[HISS] Gd2O7Si2 (space group P21/c) (remark: other calculations of this phase find no net moment): net magnetic moment = 14.00 μB/formula unit
[PBEsol] Ni3Rh (space group Pmmn) (remark: another spin order may be lower): net magnetic moment = 2.98 μB per formula unit
[r²SCAN] NbTi (space group Pm-3m): total magnetic moment = 0.00 μB/formula unit
[r2SCAN+rVV10] Al7N6O2Rb (space group Pnma): total magnetic moment per formula unit = 0.00 μB
[r²SCAN] Co6Ta7 (space group R-3m) (remark: the magnetic order is undecided): magnetic moment = 1.00 μB per formula unit
[r2SCAN+rVV10] Cs2GaGdSe4 (space group Fddd): net moment per formula unit = 7.00 μB
[r²SCAN] Ho4Ag2O7 (space group C2/m) (remark: 4f moments left out): total spin moment per formula unit = 0.00 μB
[r2SCAN+rVV10] F6GaTl (space group R-3): magnetic moment per formula unit = 0.00 μB